r2SCAN+U predicts that Ca2MnCrO6 (P-1) has a d ln M/d ln V of 0.55 and an inverse volume compressibility of 195 GPa.
HSE06 predicts that LaAs5 (P21/m) has a calculated E$_{g}$^dir of 0.44 eV, a calculated band gap with SOC of 0.44 eV and a calculated minimum direct band gap with spin-orbit coupling of 0.44 eV.
r2SCAN predicts that Ba$_{2}$PtGa$_{7}$ (P-4m2) has an unscreened Drude plasma energy of 4.16 eV, a lowest unscreened intraband plasma energy over electric-field directions of 2.88 eV, a lowest bulk plasmon energy of 12.06 eV, a localised surface plasmon Q factor (−ε$_{1}$/ε$_{2}$) for 633 nm light of 0.23, an α$_{s}$ (opaque sample) of 38 % and a fraction of daylight transmitted by a 10-nm-thick film of 21 %.
r2SCAN+rVV10 predicts that BaGaAlS$_{4}$ (P4/nbm) (evaluated at temperature T = 300 K) has a median v$_{g}$ of heat-carrying phonons along the κ$_{max}$ direction of 2.9 km/s and a median lifetime of heat-carrying phonons along the direction of highest thermal conductivity of 4.6 ps.
r2SCAN+rVV10 gives a random solid solution of Sb$_{2}$S$_{1.5}$Se$_{1.5}$ (Pnma) an atomic volume of 26 Å^3/atom.
r2SCAN predicts that TiZn$_{2}$Ga (P4/mmm) has a color coordinate L* of 76, an a* value of -3, a CIE 1976 b* coordinate of 5 and a CIELAB chroma C* of 6.
r2SCAN gives Nb7Ga3 (C2/m) an average QTAIM atomic volume of Nb of 16.8 Å3 and an average QTAIM atomic volume of Ga of 17.7 Å3.
r2SCAN+rVV10 gives K3PuCl6 (R-3) a μ_0M_s of 0.17 T.